Computed values

1. Sc2Be2C2S (P63/mmc): diffusion Monte Carlo on cohesion (with LDA's fixed nodes, against r²SCAN) cohesive energy correction ΔE_coh from diffusion quantum Monte Carlo -0.20 eV per atom
2. magnesium beryllium selenide (MgBeSe₂) (I4̄2d): diffusion Monte Carlo on cohesion (with LDA's fixed nodes, against r²SCAN+rVV10) cohesive energy correction ΔE_coh from diffusion quantum Monte Carlo -0.19 eV per atom
3. AlSbO₃ (R3̄): diffusion Monte Carlo on cohesion (with LDA's fixed nodes, against r²SCAN) cohesive energy correction ΔE_coh from diffusion quantum Monte Carlo 0.00 eV per atom
4. rocksalt SrSe: diffusion Monte Carlo on cohesion (with LDA's fixed nodes, against r²SCAN) cohesive energy correction ΔE_coh from diffusion quantum Monte Carlo -0.01 eV per atom
5. β-Si₃N₄: diffusion Monte Carlo on cohesion (with LDA's fixed nodes, against r²SCAN) cohesive energy correction ΔE_coh from diffusion quantum Monte Carlo 0.05 eV per atom